Computed values

Li3Mg2O6Pu (space group C2/m) / DFT-r2SCAN / convex hull distance ΔE_hull 52 meV per atom / cohesive energy 5.03 eV per atom / calculated density 5.57 g cm⁻³ / formation enthalpy with spin-orbit coupling -2.695 eV per atom
C12H13N3O5 (space group P-1) / r2SCAN+rVV10 / convex hull distance ΔE_hull 301 meV per atom / cohesive energy 4.85 eV per atom / calculated density 1.60 g cm⁻³
MoN4Nd2 (space group Fddd) / DFT-r2SCAN (remark: 4f levels left out) / convex hull distance ΔE_hull 0.0 meV per atom / calculated density 6.43 g cm⁻³
Ac2Cs2Se6U (space group C2/m) / r2SCAN+rVV10 / convex hull distance ΔE_hull 52 meV per atom / cohesive energy 4.78 eV per atom / calculated density 5.49 g cm⁻³ / formation enthalpy with spin-orbit coupling -1.922 eV per atom